## PdPt3V2 in Pmm2, #25
SevenNet-0 (machine-learned potential) results
unit cell volume (6 atoms): 88.03 Å³

## spinel In5AgS8
DFT (r2SCAN) results
unit cell volume: 1289 Å³
number of formula units Z: 4

## SnZn3 in R-3m, #166
GAM results
remark: doubtful: it relaxed to a cell whose proportions differ from the given one's by over 8%
unit cell volume (hexagonal axes): 231.2 Å³
number of atoms in the cell: 12

## GaVGe2 in P3m1
PET-OMat-S (machine-learned potential) results
unit cell volume: 221.6 Å³
number of formula units Z: 3

## Na2Hg2GeSn in P-6m2, #187
DFT (r2SCAN) results
unit cell volume: 142.4 Å³
number of formula units Z: 1

## LiNiOF in Pmmn
r²SCAN+U results
unit cell volume: 71.20 Å³
number of formula units Z: 2

## GaInAs2 in P3m1, #156
PBE+D3(BJ) results
unit cell volume (4 atoms): 103.6 Å³
volume per atom: 25.91 Å³

## Y4Ga2N in I4/mmm
DFT (PBEsol) results
unit cell volume (Z = 2): 315.8 Å³